DFT results

With r²SCAN+rVV10, we obtain for Li2TlI2Br [P-4m2] a Br quadrupolar coupling constant C$_Q$ (absolute value) of 20.6 MHz and a Br NQR frequency ν$_{NQR}$ (highest line) of 10.3 MHz.
Calculations on Y$_2$WMnSi$_2$C [Cm] with r²SCAN yield a C$_{44}$ of 108 GPa, a C$_{55}$ of 75.8 GPa, a C$_{66}$ of 81.1 GPa, a C$_{15}$ of 20.4 GPa, a C$_{25}$ of -5.9 GPa and a C$_{35}$ of -7.0 GPa.
With r²SCAN, we obtain for BaMgRuIn2 [P4/mmm] a volume per atom of 28 Å³ per atom.
With r²SCAN+rVV10, we obtain for La$_4$Bi$_2$SbTe [P2/m] an electronic DOS at the Fermi energy of 0.30 per eV per atom.
With r²SCAN, we obtain for RbCaGaF$_6$ [Imma] an effective hole mass along the crystallographic c axis of 1.6 m₀ and a b-axis hole effective mass of 4.4 m₀.
With r²SCAN, we obtain for YAl$_6$ [P4/nbm] a width of the photon-energy range with hyperbolic dispersion of 0.00 eV and an interband ε$_2$ averaged over 800–2500 nm of 58.
Calculations on the (11$\bar{2}$0) facet of PbMn$_2$O$_6$ [P$\bar{3}$1m] (7.4 Å thick film) with GGA-PBEsol (remark: not the ground state) yield a net spin moment of 0.4 μB per atom.
Calculations on Ca2Cu3AgGa4 [P-4m2] with r²SCAN yield a C$_{11}$ of 102 GPa, a C$_{12}$ of 51.9 GPa, a C$_{13}$ of 72.5 GPa, a C$_{33}$ of 104 GPa, a C$_{44}$ of 35.6 GPa and a C$_{66}$ of 33.2 GPa.
With r²SCAN, we obtain for LiInSeS [I2$_1$2$_1$2$_1$] a CBM effective mass of 0.30 m₀.
Calculations on LaCu$_2$Ga$_2$ [P4/nmm] with vdW-DF2 (remark: doubtful: it includes the strain energy of another functional's geometry) yield an E$_{form}$ of -0.3 eV atom⁻¹.
With r²SCAN, we obtain for CrNiP [P-62m] a mean local plus induced spin moment per Cr atom of 3.03 μB.
With r²SCAN with spin–orbit coupling, we obtain for Li2SrSiTe4 [I-42m, No. 121] a r2SCAN gap with SOC of 0.90 eV.
Calculations on PdS$_2$O$_6$F$_2$ [P$\bar{3}$] with r²SCAN+rVV10 yield a T$_{CW}$ of 6.6 K.
With r²SCAN, we obtain for HfRh$_6$SiP$_3$ [P$\bar{6}$] a reflectivity at 450 nm of 46 %, a reflectivity at 550 nm of 52 %, a reflectivity at 633 nm of 50 % and a reflectivity at 650 nm of 50 %.
With r²SCAN, we obtain for Mg$_6$In$_{12}$Ga [R$\bar{3}$] an EFG tensor eigenvalue V$_{zz}$ for Mg of 0.71 ×10²¹ V/m², a η of the EFG at Mg of 0.08, a Mg quadrupolar coupling constant C$_Q$ (absolute value) of 3.44 MHz, a Mg NQR frequency ν$_{NQR}$ (highest line) of 1.03 MHz, an EFG tensor eigenvalue V$_{zz}$ for Ga of 5.99 ×10²¹ V/m² and a η of the EFG at Ga of 0.00.
With r²SCAN+rVV10 with HSE06 band edges, we obtain for Bi on Pb's site in rock-salt PbTe [Fm-3m] (in the growth that favours it most) (remark: further charges may be stable) a ΔH$_f$ (E$_F$ = E$_{VBM}$ + E$_g$/2) of 0.11 eV.
Calculations on calcite-type VBO$_3$ [R$\bar{3}$c] with GW (G0W0@r²SCAN) yield a separation of the spin-resolved valence band edges E$_v$↑ and E$_v$↓ of 2.98 eV, an abs(E$_{CBM}$↑ − E$_{CBM}$↓) of 1.33 eV, a quasiparticle residue at the top of the valence band of 0.64 and a quasiparticle renormalization factor Z at the CBM of 0.64.
Calculations on CrNiRuRh [Pmmm] with r²SCAN with spin–orbit coupling yield an orbital moment of Cr for a-axis magnetisation of -0.005 μB, an orbital moment of Ni for a-axis magnetisation of 0.052 μB, an orbital magnetic moment of chromium with spins along the b axis of 0.001 μB and an orbital magnetic moment of nickel with spins along the b axis of 0.049 μB.
Calculations on PmP$_3$O$_9$ [Cc] with r²SCAN shifted to the HSE06 gap (remark: 4f levels left out) yield a direct optical absorption onset E$_{onset}$ at 1 μm⁻¹ of 8.18 eV, a calculated E$_{onset}$ − E$_g$ of 0.66 eV, a direct optical absorption onset E$_{onset}$ at 10 μm⁻¹ of 8.32 eV, a linear absorption coefficient (direct transitions, 589 nm) of 0.00 per μm and an ideal PCE at 0.5 μm absorber thickness (direct transitions only) of 0.0 %.
Calculations on BeZnP2 [Pca21] with r²SCAN yield a bulk elastic modulus of 62 GPa.
Calculations on KBiCuBr$_6$ [C2] with r²SCAN+rVV10 yield a convex hull distance ΔE$_{hull}$ of 55 meV/atom, a cohesive energy of 2.74 eV atom⁻¹, a ρ of 4.38 g/cc and a SOC-corrected formation energy of -0.868 eV atom⁻¹.
Calculations on ZrN/Ga$_2$AsP(110) with r²SCAN yield an interfacial energy of 1.70 J/m2.
With MS-B86bl, we obtain for W2IrPt [P4/mmm] an E$_{form}$ of -0.3 eV atom⁻¹.
Calculations on Sc$_2$Te$_3$ [Fmm2] with HSE06+D3(BJ) yield a calculated lowest direct bandgap of 1.700 eV.